First-principles data

Q: What does r2SCAN+rVV10 give for a-Hf₀.₅₄Si₀.₂₅Al₀.₂₁O₁.₁₅₃N₀.₄₉₄ (remark: a learned potential made the glass)?
A: The vibrational entropy at 300 K is 2.04 k_B per atom and the zero-point energy is 82.2 meV/atom.

Q: What does DFT (r2SCAN) give for LuYO2(O2) (space group Cm)?
A: The vibrational entropy (50 K) is 6.6 J/(mol K), the vibrational entropy (100 K) is 27.0 J/(mol K), the vibrational entropy (200 K) is 75.0 J/(mol K), the vibrational entropy (298 K) is 117.6 J/(mol K), the vibrational entropy (600 K) is 208.8 J/(mol K) and the vibrational entropy (1000 K) is 282.0 J/(mol K).

Q: What does PBEsol+DMFT give for Pt₄NiAl₂Co₃ (space group Amm2)?
A: The electronic heat capacity coefficient γ is 168.8 mJ/(mol K²).

Q: What does r2SCAN+rVV10 give for tin selenohypodiphosphate (Sn2P2Se6) (space group P2₁/c)?
A: The vibrational entropy (50 K) is 74 J/(mol K), the vibrational entropy (100 K) is 171 J/(mol K), the vibrational entropy (200 K) is 305 J/(mol K), the vibrational entropy (298 K) is 394 J/(mol K), the vibrational entropy (600 K) is 561 J/(mol K) and the vibrational entropy (1000 K) is 686 J/(mol K).

Task: estimate the DFT (r2SCAN) result for Sc₈TiGa₂ (space group C2/m).
Answer: energy above hull 87 meV/atom, cohesive energy 4.08 eV/atom, states at Fermi level 0.87 per eV per atom, unenhanced Sommerfeld coefficient 22.5 mJ/(mol K²) and density 3.77 g/cm³

Q: What does PBEsol+DMFT give for Co₂Ag₂Cu (space group R3m)?
A: The electronic heat capacity coefficient γ is 133.05 mJ/(mol K²).

Task: estimate the r2SCAN+rVV10 result for amorphous Hf94Nb6 oxide (remark: a learned potential made the glass).
Answer: vibrational entropy at 300 K 2.42 k_B per atom and zero-point energy 68.1 meV/atom

Q: What does DFT (r2SCAN) give for SrPdCuZn (space group R3m)?
A: The energy above hull is 23 meV/atom, the cohesive energy is 3.22 eV/atom, the states at Fermi level is 0.39 per eV per atom, the unenhanced Sommerfeld coefficient is 3.72 mJ/(mol K²) and the density is 6.26 g/cm³.

Q: What does PBEsol+DMFT give for SrCoSb (space group P6₃/mmc)?
A: The electronic heat capacity coefficient γ is 106.83 mJ/(mol K²).

Task: estimate the DFT (r2SCAN) result for α-yttrium disilicate (Y2Si2O7) (space group P1̄).
Answer: isochoric heat capacity (50 K) 24 J/(mol K), isochoric heat capacity (100 K) 73 J/(mol K), isochoric heat capacity (200 K) 144 J/(mol K), isochoric heat capacity (298 K) 186 J/(mol K), isochoric heat capacity (600 K) 242 J/(mol K) and isochoric heat capacity (1000 K) 262 J/(mol K)

Q: What does r2SCAN+rVV10 give for Ba₆P₂NSe (space group P2₁/c)?
A: The energy above hull is 76 meV/atom, the cohesive energy is 4.02 eV/atom, the states at Fermi level is 0.26 per eV per atom, the unenhanced Sommerfeld coefficient is 6.2 mJ/(mol K²) and the density is 4.77 g/cm³.

Task: estimate the DFT (r2SCAN) result for VP₃ (space group Imm2).
Answer: energy above hull 134 meV/atom, cohesive energy 4.10 eV/atom, states at Fermi level 0.07 per eV per atom, unenhanced Sommerfeld coefficient 0.68 mJ/(mol K²) and density 4.21 g/cm³

Q: What does DFT (r2SCAN) give for Pd₇SnSe₂ (space group I4/mmm)?
A: The energy above hull is 83 meV/atom, the cohesive energy is 3.99 eV/atom, the states at Fermi level is 0.60 per eV per atom, the unenhanced Sommerfeld coefficient is 14.2 mJ/(mol K²), the density is 9.97 g/cm³ and the formation energy with spin-orbit coupling is -0.281 eV/atom.

Task: estimate the PBEsol+DMFT result for Mo₄InC₂As (space group P6̄m2).
Answer: electronic heat capacity coefficient γ 13.320 mJ/(mol K²)

Task: estimate the DFT (r2SCAN) result for delta-NiIn (space group Pm-3m).
Answer: energy above hull 106 meV/atom, cohesive energy 3.64 eV/atom, states at Fermi level 0.43 per eV per atom, unenhanced Sommerfeld coefficient 2.00 mJ/(mol K²) and density 9.54 g/cm³

Q: What does DFT (r2SCAN) give for Ca₁₂Ag₆Al (space group Im3̄)?
A: The energy above hull is 52 meV/atom, the cohesive energy is 2.61 eV/atom, the states at Fermi level is 0.75 per eV per atom, the unenhanced Sommerfeld coefficient is 33.6 mJ/(mol K²) and the density is 3.32 g/cm³.